Calculated properties

r2SCAN+rVV10 gives CuAlO2(01-12) [R-3m] grown on AlAs(110) [F-43m] a work of separation of 0.68 J/m², a shortest distance across of 1.80 Å and an interface dipole of -0.72 eV.
r2SCAN gives monoclinic Cu2ScF8 (#12) an elastic constant (C46) of 5.6 GPa.